Computed values

r2SCAN run on Li2TcCl6 in P-31c finished: D_calc = 2.82 g cm⁻³, cohesive energy = 3.39 eV atom⁻¹